Calculated properties

Calculations on Li3Fe2SbO6 in Cm (double counting: following, bands: pbesol, kelvin: 600) with PBEsol+DMFT at 600 K yield a smaller of the magnetic-ion shares of the valence and conduction band edge states in DMFT, taken as 0 when no gap exists or a wide band sets it of 3 %.
With r2SCAN+DMFT at 600 K with a fixed double counting, we obtain for AgPd2Ni in P4/mmm, No. 123 (double counting: fixed, bands: r2scan, kelvin: 600) a smaller of the magnetic-ion shares of the valence and conduction band edge states in DMFT, taken as 0 when no gap exists or a wide band sets it of 0.00 %.